r²SCAN and r²SCAN+rVV10 predicts that CaYAsSe (R3m) (remark: signs depend on the cell's orientation) has a 22 component of the linear electro-optic tensor r of -1.28 pm/V, a 13 component of the linear electro-optic tensor r of -1.26 pm/V, a 33 component of the linear electro-optic tensor r of -0.91 pm/V and a 51 component of the linear electro-optic tensor r of -0.26 pm/V. r²SCAN gives TiNb(PO4)3 (R3c) (remark: signs depend on the cell's orientation) a 51 component of the linear electro-optic tensor r of 0.32 pm/V, a 13 component of the linear electro-optic tensor r of 0.30 pm/V, a 22 component of the linear electro-optic tensor r of 0.28 pm/V and a 33 component of the linear electro-optic tensor r of 0.07 pm/V.